Simulation summary

1. HfCuRbS₃ (No. 63): r2SCAN meta-GGA electron density-of-states effective mass 2.25 mₑ, valence-band DOS effective mass 1.45 mₑ, closest approach in energy of the next band to the lowest conduction band in the vicinity of the CBM 0.00 eV, minimum directional electron effective mass 0.28 mₑ, electron effective mass in the heaviest direction 14.86 mₑ, splitting between the spin-up and spin-down conduction band minima 0.00 eV
2. SnWO4 (Pnna): a calculation of effective masses (r2SCAN on HSE06's structure, without spin-orbit coupling) electron density-of-states effective mass 5.02 mₑ, valence-band DOS effective mass 7.31 mₑ, ⟨m_h*⟩ 3.14 mₑ, closest approach in energy of the next band to the lowest conduction band in the vicinity of the CBM 0.00 eV, minimum directional electron effective mass 1.03 mₑ, electron effective mass in the heaviest direction 17.14 mₑ
3. Li2ZnS2 (P42/nmc): r2SCAN meta-GGA electron density-of-states effective mass 0.29 mₑ, valence-band DOS effective mass 2.85 mₑ, closest approach in energy of the next band to the lowest conduction band in the vicinity of the CBM 0.40 eV, minimum directional electron effective mass 0.27 mₑ, electron effective mass in the heaviest direction 0.35 mₑ, splitting between the spin-up and spin-down conduction band minima 0.00 eV
4. SiC (Cmc21): a calculation of effective masses (r2SCAN on HSE06's structure, without spin-orbit coupling) electron density-of-states effective mass 0.73 mₑ, valence-band DOS effective mass 2.22 mₑ, ⟨m_h*⟩ 1.23 mₑ, closest approach in energy of the next band to the lowest conduction band in the vicinity of the CBM 0.00 eV, minimum directional electron effective mass 0.41 mₑ, electron effective mass in the heaviest direction 1.55 mₑ [lab value: SiC (alpha, wurtzite, P63mc): electron mass = 0.6 m_e (300 K); SiC (α, hexagonal, P63mc): hole mass = 1 m_e]
5. ZnCN2 (I-42d): r2SCAN+rVV10, without spin-orbit coupling, at 300 K electron density-of-states effective mass 0.75 mₑ, valence-band DOS effective mass 8.32 mₑ
6. BeCs₂O₂ (No. 14): r2SCAN meta-GGA electron density-of-states effective mass 0.42 mₑ, valence-band DOS effective mass 9.29 mₑ, closest approach in energy of the next band to the lowest conduction band in the vicinity of the CBM 0.92 eV, minimum directional electron effective mass 0.39 mₑ, electron effective mass in the heaviest direction 0.45 mₑ, splitting between the spin-up and spin-down conduction band minima 0.00 eV
7. chalcopyrite CdSiAs2 (I-42d): r2SCAN+rVV10, without spin-orbit coupling, at 300 K electron density-of-states effective mass 0.08 mₑ, valence-band DOS effective mass 0.31 mₑ